Ga4 Mg7 in P-6m2 / r²SCAN / bulk modulus K 52 GPa
iodine chloride in P2_1/c / HSE / theoretical VBM–CBM gap 2.69 eV